yttrium indium aluminum nitride YIn$_{2}$AlN$_{4}$ [Pmm2, no. 25] by PBE => unit-cell volume 100.1 Å³, number of formula units Z 1
zirconium vanadium nitride Zr$_{2}$VN$_{3}$ [Immm, no. 71] by PBEsol => unit cell volume 130.3 Å³, number of formula units Z 2, volume per atom 10.86 Å³
gold indium bismuth antimonide Au$_{4}$In$_{2}$BiSb [I4/mmm, no. 139] by r2SCAN => cell volume V (Z = 2) 379.8 Å³
HfTiO4 [Cmmm] by HSE06 => conventional cell volume (12 atoms) 135.9 Å³
Y$_{5}$P$_{4}$Se [Immm, no. 71] by r2SCAN => conventional cell volume (Z = 2) 461.8 Å³
Fr$_{2}$AsOCl$_{4}$F [I4mm, no. 107] by PBEsol => unit cell volume 512.8 Å³, number of atoms in the cell 18
lithium magnesium mercury phosphide Li$_{2}$MgHgP$_{2}$ [I$\bar{4}$2d, no. 122] by r2SCAN => unit cell volume 442.1 Å³, number of atoms in the cell 24
calcium manganese copper oxide Ca$_{3}$MnCuO$_{5}$ [Imm2, no. 44] by PBEsol => cell volume 240.4 Å³, number of atoms in the cell 20, volume per atom 12.02 Å³
SbAsO3 [P21/c] by r2SCAN+rVV10 => unit cell volume 336.8 Å³, number of formula units Z 4
Pb$_{2}$CuO$_{2}$H$_{2}$Cl$_{3}$ [I4$_{1}$/acd, no. 142] by r2SCAN+rVV10 => unit cell volume 2843 Å³, number of formula units Z 16, volume per atom 17.77 Å³
HInO$_{2}$ [Pmn2$_{1}$, no. 31] by PET-MAD-S 1.6 (machine-learned potential) => conventional cell volume (8 atoms) 79.95 Å³
zinc vanadium oxide ZnV$_{2}$O$_{4}$ [I4$_{1}$/amd, no. 141] by MACE-MPA-0 (machine-learned potential) => unit-cell volume 314.5 Å³, number of atoms in the cell 28
lanthanum vanadium oxide La$_{3}$VO$_{7}$ [Cmcm, no. 63] by PBE+U => cell volume 633.6 Å³, number of formula units Z 4
Sb$_{4}$Se$_{3}$SI$_{4}$ [Pm, no. 6] by PBE+D3 => unit-cell volume 396.7 Å³, number of atoms in the cell 12
magnesium vanadium oxide MgV$_{3}$O$_{6}$ [R3, no. 146] by r2SCAN => conventional cell volume (hexagonal axes, 30 atoms) 295.8 Å³, volume per atom 9.860 Å³
indium aluminum arsenide InAl$_{2}$As$_{3}$ [I$\bar{4}$m2, no. 119] by PET-OMAD-S+D3(BJ) (machine-learned potential) => unit cell volume 285.9 Å³, number of formula units Z 2
NiAs-type molybdenum mononitride by PET-OMat-S (machine-learned potential) => unit cell volume (4 atoms) 40.17 Å³, volume per atom 10.04 Å³
CsNaHgSe2 [I-4m2] by vdW-DF-C09 => unit cell volume (10 atoms) 293.8 Å³
Sr$_{3}$Ba$_{3}$SSe$_{3}$Te$_{2}$ [Cm, no. 8] by PBEsol => cell volume V 813.9 Å³, number of atoms in the cell 24
NiB [Cmcm] by SCAN => volume of the conventional unit cell (Z = 4) 62.76 Å³, volume per atom 7.845 Å³
ErSBr [Pmmn, no. 59] by r2SCAN+D3(BJ) => unit-cell volume 170.8 Å³, number of formula units Z 2
lead fluoroiodide [I4/mmm, no. 139] by r2SCAN+rVV10 => conventional cell volume (12 atoms) 358.6 Å³, volume per atom 29.88 Å³
Cd$_{2}$SeTe [R$\bar{3}$m, no. 166] by PET-OMat-S (machine-learned potential) => unit cell volume (hexagonal axes) 315.2 Å³, number of formula units Z 3
uranium(VI) oxide [I4/mcm, no. 140] by r2SCAN => volume of the unit cell 292.3 Å³, number of atoms in the cell 16
calcium copper osmium oxide CaCu$_{3}$Os$_{4}$O$_{12}$ [Im$\bar{3}$, no. 204] by MACE-MPA-0 (machine-learned potential) => unit cell volume 428.3 Å³, number of formula units Z 2
yttrium scandium titanium nitride YSc$_{2}$TiN$_{4}$ [I4/mmm, no. 139] by r2SCAN => unit cell volume (Z = 2) 186.6 Å³
PbZnF6 [R-3] by r2SCAN => unit cell volume (hexagonal axes, Z = 3) 331.4 Å³, volume per atom 13.81 Å³
ScCuP$_{2}$Se$_{6}$ [R3, no. 146] by rVV10 => volume of the conventional unit cell (hexagonal axes) 751.2 Å³, number of atoms in the cell 30, volume per atom 25.04 Å³
Sb4TeSe3Br4 [P3m1] by rVV10 => cell volume 377.6 Å³, number of formula units Z 1
NbW₂ReS₈ [#25] by GFN1-xTB (tight binding) (remark: doubtful: it relaxed to a cell whose proportions differ from the given one's by over 8%) => unit cell volume (12 atoms) 200.1 Å³
SbBPAs [R3m, no. 160] by r2SCAN => unit cell volume (hexagonal axes) 227.3 Å³, number of formula units Z 3
barium triselenide [P$\bar{4}$2$_{1}$m, no. 113] by LDA => volume of the unit cell (Z = 2) 208.8 Å³